First-principles data

| crystal | space group | case | theory | result |
|---|---|---|---|---|
| L12 Rh$_3$V | - | - | r2SCAN+rVV10 | density of states N(E) averaged over approximately E$_F$ ± 0.4 eV 0.666 states/eV per atom |
| Ti2Ge | I4/mcm | - | LDA | density of states N(E) averaged over approximately E$_F$ ± 0.4 eV 0.650 states/eV per atom |
| rhombohedral Sn$_5$Mg$_2$S$_5$Se$_2$ | R3m, rhombohedral | -2.4% biaxial (10$\bar{1}$0) strain at constant perpendicular cell length | HSE06 | density of states N(E) averaged over approximately E$_F$ ± 0.4 eV 0.042 states/eV per atom |
| rhombohedral CuCo | R$\bar{3}$m, rhombohedral | Au incorporated on the Cu sublattice (next to 3 Co and 9 Cu), 25% Au substitution | r²SCAN | density of states N(E) averaged over approximately E$_F$ ± 0.4 eV 0.597 states/eV per atom; spin polarization ratio near the Fermi energy -55.06 %; net magnetic moment of the simulation cell (spin only) 7.416 μ_B; maximum spin magnetic moment on a single atom 1.993 μ_B |
| HfCr3 | C2/m | Ti substituting for Hf (16-fold site), 1 in 9 | r²SCAN | density of states N(E) averaged over approximately E$_F$ ± 0.4 eV 0.723 states/eV per atom |
| orthorhombic RuTiZrPb$_3$O$_9$ | Amm2, orthorhombic | (100)-plane biaxial strain: -1.2% | WC | density of states N(E) averaged over approximately E$_F$ ± 0.4 eV 0.213 states/eV per atom; spin polarization ratio near the Fermi energy -35.35 %; maximum spin magnetic moment on a single atom 1.274 μ_B |
| monoclinic Ga$_2$Sr$_3$As$_4$ | C2/m, monoclinic | Cd incorporated on the Ga sublattice, substituted fraction x = 1/6 | AM05 | density of states N(E) averaged over approximately E$_F$ ± 0.4 eV 0.247 states/eV per atom |
| BaSrAu2As2 | I-4m2 | - | HSE06 | density of states N(E) averaged over approximately E$_F$ ± 0.4 eV 0.117 states/eV per atom |